Computed values

| Crystal | Space group | System | Functional | Remark | Result | measured |
|---|---|---|---|---|---|---|
| CS2 | P42/mnm | at 2 GPa | HSE06+BSE | - | binding energy Eb of the lowest-energy direct exciton 1.588 eV; excitation energy of the lowest-lying bright excitonic state 2.066 eV | - |
| COTe | R3m | +1% [11-20] uniaxial strain | HSE06+BSE | - | binding energy Eb of the lowest-energy direct exciton 2.825 eV; excitation energy of the lowest-lying bright excitonic state 3.313 eV | - |
| C9H8BrNS | P-1 | external pressure of 0.5 GPa | HSE06+BSE | doubtful: the cells may differ in a second way, such as a distortion that only some of them made, so their differences needn't come from the stated change | binding energy Eb of the lowest-energy direct exciton 2.007 eV; excitation energy of the lowest-lying bright excitonic state 2.347 eV | - |
| RbKLiTiOF5 | Imm2 | - | HSE06+BSE | - | binding energy Eb of the lowest-energy direct exciton 4.105 eV | - |
| Na2TaBiO6 | R3 | under biaxial strain of -1.6% in the (0001) plane | HSE06+BSE | - | binding energy Eb of the lowest-energy direct exciton 0.403 eV; refractive index at 589 nm including excitonic effects 2.430 | - |
| CaTeO3 | P21/c | - | G0W0+BSE | - | binding energy Eb of the lowest-energy direct exciton 0.715 eV; excitation energy of the lowest-lying bright excitonic state 4.444 eV; refractive index at 589 nm including excitonic effects 2.128 | - |
| C7H8S | P21 | external pressure of 4 GPa | HSE06+BSE | - | binding energy Eb of the lowest-energy direct exciton 0.723 eV; refractive index at 589 nm including excitonic effects 2.000 | - |
| SiAsH6F | R3m | - | HSE06+BSE | - | binding energy Eb of the lowest-energy direct exciton 1.112 eV; excitation energy of the lowest-lying bright excitonic state 5.015 eV; refractive index at 589 nm including excitonic effects 1.773 | - |
| wurtzite BeO | P63mc | +3.6% shear strain between [11-20] and [1-100] | HSE06+BSE | - | binding energy Eb of the lowest-energy direct exciton 0.655 eV; excitation energy of the lowest-lying bright excitonic state 8.899 eV; refractive index at 589 nm including excitonic effects 1.791 | unstrained BeO (P63mc): refractive index = 1.718 (powder, fired at 1700 C); unstrained BeO (wurtzite, P63mc): exciton binding energy = 175 meV |
| Cl | Cmce | external pressure of 4 GPa | HSE06+BSE | - | binding energy Eb of the lowest-energy direct exciton 1.917 eV; excitation energy of the lowest-lying bright excitonic state 3.584 eV | - |
| SnH3BrClF | Pnma | - | HSE06+BSE | - | binding energy Eb of the lowest-energy direct exciton 3.043 eV | - |
| LuSeO3F | P21/m | cell parameters taken from InSeO3F | HSE06+BSE | doubtful | binding energy Eb of the lowest-energy direct exciton 1.166 eV; excitation energy of the lowest-lying bright excitonic state 4.212 eV; refractive index at 589 nm including excitonic effects 1.851 | - |
| GeCl3 | R-3 | external pressure of 4 GPa | G0W0+BSE | - | binding energy Eb of the lowest-energy direct exciton 1.172 eV; excitation energy of the lowest-lying bright excitonic state 5.677 eV; energy at which optical absorption first reaches 10 per micrometre 5.510 eV; reflectance at 589 nm 9.175 %; n(589 nm) 1.869 | - |
| SrPbF6 | R-3m | - | HSE06+BSE | - | binding energy Eb of the lowest-energy direct exciton 1.826 eV; excitation energy of the lowest-lying bright excitonic state 4.027 eV; refractive index at 589 nm including excitonic effects 1.674 | - |